Computed values

Calculations on Y5SbP4 (#71) ([010]–[001] shear strain: +6.75%) with PBEsol yield a density of states within about 0.2 eV of the Fermi level of 0.151 states/eV per atom, an energy relative to the unstrained cell of 12.12 meV/atom and a shear stress of 2.470 GPa.